First-principles data

Calculations on ZrOS [Pnma, No. 62] with DFT-PBE yield a total spin moment per formula unit of 0.00 μB. With DFT-PBEsol, we obtain for ThTiAsH [P4/nmm, No. 129] a total spin moment per formula unit of 0.00 μB. Calculations on SC16 GaAs [Pa-3] with DFT-r2SCAN yield a total spin moment per formula unit of 0.00 μB. Calculations on Ce$_2$Zn$_{17}$ [P6$_3$/mmc, No. 194] with DFT-r2SCAN yield a total spin moment per formula unit of 0.00 μB.